## Ti3Mn3GeSi2 [P-62m]
r2SCAN results
unscreened plasma energy of free electrons: 2.33 eV
least unscreened plasma energy over polarisations: 1.65 eV
lowest plasmon: 18.20 eV
plasmonic quality −ε1/ε2 at 633 nm: 0.09
sunlight absorbed by an opaque piece: 46 %
daylight through a 10 nm film: 26 %

## Sn<sub>3</sub>Pd<sub>4</sub>Sr<sub>2</sub>Ge [P-4m2, No. 115]
r2SCAN results
unscreened plasma energy of free electrons: 4.95 eV
least unscreened plasma energy over polarisations: 3.22 eV
lowest plasmon: 12.03 eV
plasmonic quality −ε1/ε2 at 633 nm: 1.3
sunlight absorbed by an opaque piece: 31 %
daylight through a 10 nm film: 48 %

## Al<sub>2</sub>PtPd<sub>2</sub>IrTi<sub>2</sub> [P-4m2, No. 115]
r2SCAN results
unscreened plasma energy of free electrons: 3.83 eV
least unscreened plasma energy over polarisations: 3.51 eV
lowest plasmon: 16.92 eV
sunlight absorbed by an opaque piece: 48 %
daylight through a 10 nm film: 35 %
width of hyperbolic range: 0.00 eV

## Al<sub>4</sub>AgPt<sub>3</sub>Y<sub>2</sub> [P-4m2, No. 115]
r2SCAN results
unscreened plasma energy of free electrons: 4.71 eV
least unscreened plasma energy over polarisations: 3.09 eV
lowest plasmon: 14.72 eV
plasmonic quality −ε1/ε2 at 633 nm: 0.73
sunlight absorbed by an opaque piece: 34 %
daylight through a 10 nm film: 36 %

## TaPd3Au [C2/m]
r2SCAN results
unscreened plasma energy of free electrons: 3.29 eV
least unscreened plasma energy over polarisations: 2.42 eV
lowest plasmon: 10.02 eV
sunlight absorbed by an opaque piece: 43 %
daylight through a 10 nm film: 16 %
width of hyperbolic range: 0.00 eV

## In<sub>5</sub>Au<sub>4</sub>Ca [C2/m, No. 12]
r2SCAN results
unscreened plasma energy of free electrons: 5.36 eV
least unscreened plasma energy over polarisations: 4.88 eV
lowest plasmon: 10.75 eV
plasmonic quality −ε1/ε2 at 633 nm: 0.85
sunlight absorbed by an opaque piece: 24 %
daylight through a 10 nm film: 19 %

## AuCu<sub>3</sub>Sr<sub>2</sub>Ge<sub>4</sub> [P-4m2, No. 115]
r2SCAN results
unscreened plasma energy of free electrons: 5.62 eV
least unscreened plasma energy over polarisations: 4.65 eV
lowest plasmon: 13.71 eV
plasmonic quality −ε1/ε2 at 633 nm: 1.0
sunlight absorbed by an opaque piece: 34 %
daylight through a 10 nm film: 48 %

## In<sub>3</sub>ZnSc<sub>5</sub> [P6<sub>3</sub>/mcm, No. 193]
r2SCAN results
unscreened plasma energy of free electrons: 1.76 eV
least unscreened plasma energy over polarisations: 1.53 eV
lowest plasmon: 13.15 eV
plasmonic quality −ε1/ε2 at 633 nm: 0.40
sunlight absorbed by an opaque piece: 43 %
daylight through a 10 nm film: 41 %

## Ta4W3Pt [Pmmm]
r2SCAN results
unscreened plasma energy of free electrons: 4.56 eV
least unscreened plasma energy over polarisations: 4.33 eV
lowest plasmon: 23.63 eV
plasmonic quality −ε1/ε2 at 633 nm: 0.23
sunlight absorbed by an opaque piece: 36 %
daylight through a 10 nm film: 16 %

## Ag<sub>4</sub>Mg<sub>5</sub>Ca<sub>2</sub> [Fmmm, No. 69]
r2SCAN results
unscreened plasma energy of free electrons: 5.02 eV
least unscreened plasma energy over polarisations: 4.56 eV
lowest plasmon: 9.00 eV
plasmonic quality −ε1/ε2 at 633 nm: 1.6
sunlight absorbed by an opaque piece: 23 %
daylight through a 10 nm film: 39 %

## PdCaGe [Pnma, No. 62]
r2SCAN results
unscreened plasma energy of free electrons: 3.99 eV
least unscreened plasma energy over polarisations: 3.35 eV
lowest plasmon: 2.26 eV
width of clear window above plasmon: 0.00 eV
plasmonic quality −ε1/ε2 at 633 nm: 0.52
sunlight absorbed by an opaque piece: 41 %

## AgSrO<sub>2</sub> [P4/mmm, No. 123]
r2SCAN results
unscreened plasma energy of free electrons: 4.53 eV
least unscreened plasma energy over polarisations: 0.69 eV
lowest plasmon: 2.32 eV
interband onset: 2.16 eV
width of clear window above plasmon: 0.00 eV
plasmonic quality −ε1/ε2 at 633 nm: 0.33

## Ti2Ni4Zn3 [C2/m]
r2SCAN results
unscreened plasma energy of free electrons: 2.58 eV
least unscreened plasma energy over polarisations: 1.88 eV
lowest plasmon: 14.50 eV
sunlight absorbed by an opaque piece: 42 %
daylight through a 10 nm film: 18 %
width of hyperbolic range: 0.00 eV

## MgIrCuGa [F-43m]
r2SCAN results
unscreened plasma energy of free electrons: 7.13 eV
lowest plasmon: 17.95 eV
plasmonic quality −ε1/ε2 at 633 nm: 0.95
sunlight absorbed by an opaque piece: 30 %
daylight through a 10 nm film: 43 %
mean interband ε2 from 800 to 2500 nm: 29

## Al<sub>4</sub>Fe<sub>3</sub> [I4/mmm, No. 139]
r2SCAN results
unscreened plasma energy of free electrons: 3.60 eV
least unscreened plasma energy over polarisations: 3.34 eV
lowest plasmon: 19.37 eV
sunlight absorbed by an opaque piece: 50 %
daylight through a 10 nm film: 21 %
width of hyperbolic range: 0.00 eV

## Ir<sub>3</sub>RhLa<sub>2</sub> [R-3m, No. 166]
r2SCAN results
unscreened plasma energy of free electrons: 2.80 eV
least unscreened plasma energy over polarisations: 2.74 eV
lowest plasmon: 12.26 eV
plasmonic quality −ε1/ε2 at 633 nm: 0.47
sunlight absorbed by an opaque piece: 35 %
daylight through a 10 nm film: 20 %